DFT results

VO$_2$ in #12 by r2SCAN+U shifted to the HSE06 gap => refractive index at 589 nm (at 40° from a) 2.46, refractive index at 589 nm (at 36° from c) 2.75, refractive index at 589 nm (along b) 2.78 [measured: VO2 (P21/c): refractive index 2.59]
KLiTiO3 in Cmcm by r2SCAN shifted to the HSE06 gap => refractive index at 589 nm (along a) 1.82, refractive index at 589 nm (along b) 1.92, refractive index at 589 nm (along c) 1.91
LiCa2CuN2 in P42/mnm by r2SCAN shifted to the HSE06 gap => refractive index at 589 nm (across c) 2.98, refractive index at 589 nm (along c) 2.62
LaTiNbO$_6$ in #33 by r2SCAN shifted to the HSE06 gap => refractive index at 589 nm (along a) 2.27, refractive index at 589 nm (along b) 2.26, refractive index at 589 nm (along c) 2.37